Simulation summary

SrO$_{2}$(001) with a BaO(100) overlayer | r²SCAN+rVV10 | work per unit area to separate the interface into two free surfaces 0.454 J/m^2 | shortest interfacial contact distance 2.54 Å | interfacial dipole energy -0.647 eV
Pm-3m TiTc(100) on Fd-3m Y2Ti2O7(100) | r²SCAN+rVV10 (remark: this method failed a lab check: work of separation) | work per unit area to separate the interface into two free surfaces 1.97 J/m^2
Cr(110) coating on rock salt-type HfC(001) | r²SCAN+rVV10 | reversible work per unit area to separate the interface into two free surfaces 3.07 J/m^2 | W$_{adh}$ (upper limit 2 × metal surface energy) 3.07 J/m^2 | wetting angle 91.1 deg | interface spacing 1.74 Å
hexagonal MoTe$_{2}$(0001) with a TiAl(101) overlayer | r²SCAN+rVV10 (remark: this method failed a lab check: work of separation) | work per unit area to separate the interface into two free surfaces 0.93 J/m^2